| Compound | Space group | Theory | Theoretical VBM–CBM gap [eV] |
|---|---|---|---|
| Li2MnReO6 | R3 | DFT-r2SCAN | 0.6 |